Computed values

When CaY3Te4 (space group Pm-3m) is calculated with r2SCAN+rVV10, from the optical spectrum, the plasma frequency ωp of the free electrons is 5.01 eV.

When Sr₄SeSTe₂ (space group Pmm2) is calculated with MS1, the harmonic mean of the directional hole effective masses is 0.478 m0.